ScTe2 in P-3m1 by DFT-LDA -> unit cell volume 81.90 Å³, number of formula units Z 1, volume per atom 27.30 Å³
hexagonal Pd₂As by PET-MAD-S 1.6 (machine-learned potential) -> unit cell volume (9 atoms) 141.4 Å³, volume per atom 15.71 Å³
AlS₂ in P-4m2 by optB86b-vdW -> unit cell volume 67.83 Å³, number of atoms in the cell 3
Be₂Si₂Bi₃Sb in C2 by optPBE-vdW -> unit cell volume 438.3 Å³, number of formula units Z 2
Au2Ag3Pd3 in P4mm by GGA-PBEsol -> unit cell volume (8 atoms) 126.6 Å³
Sr2LuTaO6 in C2/m by r2SCAN meta-GGA -> unit cell volume (Z = 2) 277.0 Å³
K₄Ge₃Si₂₀ in Pm-3n by r2SCAN meta-GGA -> unit cell volume (54 atoms) 1111 Å³
PaV₂₆ in Im-3m by r2SCAN meta-GGA -> unit cell volume 745.2 Å³, number of formula units Z 2
BaNi₂Ga in P6₃/mmc by PET-OMat-S (machine-learned potential) -> unit cell volume 170.5 Å³, number of atoms in the cell 8
Nb₂FeB₂ in P4/mbm by r2SCAN meta-GGA -> unit cell volume (Z = 2) 114.3 Å³, volume per atom 11.43 Å³
WNbMo₂ in P2/m by GGA-PBEsol -> unit cell volume 63.54 Å³, number of formula units Z 1, volume per atom 15.88 Å³
Nb₅Cr in Cmmm by GGA-PBEsol -> unit cell volume 198.0 Å³, number of atoms in the cell 12, volume per atom 16.50 Å³